Compound, Symmetry, System, Method, Remark, Result, observed
Sc4Rh3Ir, I4/mmm, -, DFT (r2SCAN), -, interband ε2 at 0.5 eV 113; interband ε2 at 0.75 eV 70; interband ε2 at 1 eV 43; interband ε2 at 1.25 eV 27; interband ε2 at 1.5 eV 19; interband ε2 at 2 eV 9.8, -
Mn2ZrAl, Fm-3m, -, DFT (r2SCAN), -, wavelength at the reflectance minimum 480 nm; reflectivity at the bottom of the spectral dip 38 %, -
Mn3FeAsP3, Pm, -, DFT (r2SCAN), -, d(log moment)/d(log volume) 2.07; bulk modulus of elasticity 91.3 GPa, -
wurtzite cadmium selenide, P63mc, -, DD-RSH-CAM, -, calculated VBM–CBM gap 1.7 eV, band gap 1.73 eV (wurtzite)
Y3Fe7Co2, R-3m, -, DFT (r2SCAN), -, Fermi-level density of states 0.55 per eV per atom, -
Y2IrO6, P21/c, -, DFT (r2SCAN), -, size of the spin moment per iridium atom with spin-orbit interaction included 1.06 μB; size of the spin moment per oxygen atom with spin-orbit interaction included 0.16 μB, -
Mn(NO3)2 (manganese(II) nitrate), Pa-3, -, r2SCAN+U, -, energy above the convex hull 0.0 meV per atom; D_calc 2.64 g/cm³, Mn(NO3)2 (phase not stated): density 2.2 g/cm³
P63/mmc Co(0001) on Fd-3m C(111), -, -, r2SCAN+rVV10, -, shortest interfacial contact distance 1.98 angstrom, -
AuGeAs, C2, -, DFT (r2SCAN), -, C46 -11.7 GPa, -
ordered Hg0.5Zn0.5Se, Pna21, free carriers (electrons), HSE06 + SOC, -, largest ratio of power factor to scattering time at room temperature 1.1 ×10¹⁰ W/(m K² s); largest ratio of power factor to scattering time at 600 K 3.1 ×10¹⁰ W/(m K² s); largest ratio of power factor to scattering time at 900 K 5.6 ×10¹⁰ W/(m K² s), -
ordered W0.5Mo0.5SeS, P-6m2, self-trapped hole polaron, r2SCAN+rVV10, no self-trapped carrier was found, self-trapping energy 0.00 eV, -
SrMgSi, Pnma, interstitial Mg, hybrid DFT (HSE06), further charges may be stable, (+1/+2) CTL above the VBM 0.32 eV; (+1/+2) CTL below the CBM 0.03 eV; (0/+1) CTL above the VBM 0.35 eV; (0/+1) CTL below the CBM 0.00 eV, -
NbP2S8, P-4n2, -, DFT (r2SCAN), -, cV(298 K) 0.557 J g⁻¹ K⁻¹, -
2H-silver aluminum oxide, -, -, PET-OMat-S (machine-learned potential), -, lattice thermal conductivity (κxx + κyy + κzz)/3 at room temperature 35.29 W m-1 K-1; lattice contribution to the thermal conductivity normal to the c axis at room temperature 37.21 W m-1 K-1; c-axis lattice thermal conductivity at room temperature 31.46 W m-1 K-1; orientation-averaged phonon thermal conductivity at room temperature for isotopically pure material 35.78 W m-1 K-1, -
Fm-3m HoAs(100) on P4/nmm LaCuOSe(102), -, -, r2SCAN+rVV10 with HSE06 band edges, this method failed a lab check: a barrier's change between two metals on one substrate; 4f levels left out, Schottky barrier Φn 1.61 eV; Schottky barrier Φp 1.02 eV, -
Fe2Al3, I4/mmm, -, DFT (r2SCAN), -, magnetic moment per atom 0.0 μB per atom, -
Ti5Pt6Cu, Immm, -, DFT (r2SCAN), -, average QTAIM charge of Ti 1.46 e; average QTAIM charge of Pt -1.23 e; average QTAIM charge of Cu 0.11 e, -
P-6m2 MoC(11-20) on P63/mmc Zr(0001), -, -, r2SCAN+rVV10, -, W_sep 4.72 J/m²; shortest interfacial contact distance 2.13 angstrom; work function difference (MoC minus Zr) -0.10 eV, -
Hf2TiZr6Ag3, Cmmm, -, DFT (r2SCAN), without LO-TO splitting, highest optical phonon frequency at Γ 206 1/cm, -
Nb14RuIr, Cmmm, -, DFT (r2SCAN), -, worst-axis ρ0λ 10.8 ×10⁻¹⁶ Ω m², -
Ba4CuAuAs2, P4/nmm, 2 + 2 superlattice, DFT (PBEsol), "doubtful: the k-points may have missed a band edge, or a crossing of bands", directional harmonic mean hole mass ⟨1/mh*⟩⁻¹ 0.194 m0, -
RbFe2PdCl8, C2/m, -, r2SCAN+U+rVV10 shifted to the HSE06 gap, -, optical absorption edge at 10 μm⁻¹ (direct transitions only) 1.81 eV; ideal solar cell efficiency for a 0.5 μm thick absorber with direct absorption only 30.3 %, -
KAgMgS2, P2/c, -, r2SCAN+rVV10 shifted to the HSE06 gap, -, optical absorption edge at 1 μm⁻¹ (direct transitions only) 3.44 eV; calculated excess of the optical onset over the energy gap 0.26 eV; optical absorption edge at 10 μm⁻¹ (direct transitions only) 4.13 eV; direct-transition absorption coefficient α(589 nm) 0.00 per μm; ideal solar cell efficiency for a 0.5 μm thick absorber with direct absorption only 1.5 %, -
ZrSnS2, P63/mmc, -, hybrid DFT (HSE06), -, calculated VBM–CBM gap 0.0 eV, -